* Sc<sub>4</sub>RuIr<sub>2</sub>Sn (space group #166): r²SCAN volume of the unit cell (hexagonal axes, Z = 3) 426.5 Å³
* WSeTe (space group R3m): PET-OMat-S+D3(BJ) (machine-learned potential) volume of the unit cell (hexagonal axes, Z = 3) 198.9 Å³
* ZnSbAs (space group #156): r²SCAN+D4 volume of the unit cell (3 atoms) 63.70 Å³, volume per atom 21.23 Å³
* Re<sub>2</sub>C (space group #194): rVV10 volume of the unit cell 71.82 Å³, number of formula units Z 2
* CaBi<sub>2</sub>O<sub>4</sub> (space group #12): r²SCAN+D3(BJ) volume of the unit cell (Z = 4) 470.6 Å³, volume per atom 16.81 Å³
* YSc<sub>2</sub>N<sub>3</sub> (space group #12): r²SCAN volume of the unit cell (Z = 4) 299.8 Å³, volume per atom 12.49 Å³
* anatase-type ZrO<sub>2</sub> (space group #141): PET-OMat-S (machine-learned potential) volume of the unit cell 175.1 Å³, number of formula units Z 4
* Sn<sub>2</sub>Si<sub>3</sub> (space group #8): GFN1-xTB (tight binding) volume of the unit cell 516.1 Å³, number of formula units Z 4
* SrNi<sub>2</sub>As<sub>2</sub> (space group #139): GGA-PBEsol volume of the unit cell (10 atoms) 171.3 Å³
* B<sub>3</sub>N<sub>2</sub>P (space group #187): GFN1-xTB (tight binding) (remark: doubtful: it relaxed to a cell whose proportions differ from the given one's by over 8%) volume of the unit cell (Z = 2) 133.6 Å³
* MgTaN<sub>2</sub> (space group #166): HISS volume of the unit cell (hexagonal axes) 122.7 Å³, number of atoms in the cell 12, volume per atom 10.22 Å³
* Ti2TcB4 (space group Imm2, no. 44): r²SCAN volume of the unit cell (14 atoms) 130.3 Å³, volume per atom 9.310 Å³